Calculated properties

crystal & symmetry & method & remark & bulk-to-shear modulus ratio & P-wave velocity VP [km/s] & transverse elastic wave velocity vt [km/s] & Debye velocity [km/s] & TD [K] & minimum phonon thermal conductivity [W/m-K] & expt. \\
\hline
NbON & Fdd2 & r2SCAN meta-GGA & - & 2.14 & 7.90 & 4.24 & 4.74 & 638 & 1.9 & - \\
Na8O6U & R-3 & r²SCAN+rVV10 & - & 2.64 & 3.65 & 1.83 & 2.05 & 238 & 0.62 & - \\
YRhSi2 & R-3m & r2SCAN meta-GGA & metallic, and in good metals electrons carry most of the heat & 2.77 & 5.78 & 2.85 & 3.20 & 367 & 0.95 & - \\
GaNi5Y12 & Immm & r2SCAN meta-GGA & metallic, and in good metals electrons carry most of the heat & 2.31 & 4.14 & 2.17 & 2.42 & 249 & 0.56 & - \\
Ti2TaS6 & P-31m & r²SCAN+rVV10 & metallic, and in good metals electrons carry most of the heat & 1.37 & 4.46 & 2.71 & 2.99 & 332 & 0.76 & - \\
Hf3CuAl3Ge2 & P-62m & r2SCAN meta-GGA & metallic, and in good metals electrons carry most of the heat & 1.82 & 5.06 & 2.85 & 3.17 & 370 & 0.92 & - \\
Ca2OSb2Sc2 & I4/mmm & r2SCAN meta-GGA & metallic, and in good metals electrons carry most of the heat & 1.82 & 5.10 & 2.87 & 3.19 & 336 & 0.75 & - \\
Sb2Se3 & P21/m & r²SCAN+rVV10 & - & 2.21 & 2.81 & 1.49 & 1.67 & 163 & 0.35 & Sb2Se3 (Pnma): Debye temperature 240 K (80 K) \\